First-principles data

## Pt3NiSi4 (Cmc21)
PET-OMat-S (machine-learned potential) results
unit cell volume (Z = 4): 465.9 Å³